{"formula": "BaIn₂P₂", "sg": "No. 11", "xc": "HSE06 with spin-orbit coupling where it matters, averaged at 300 K, over all directions", "⟨mh*⟩ (HSE06) [m_0]": 0.67}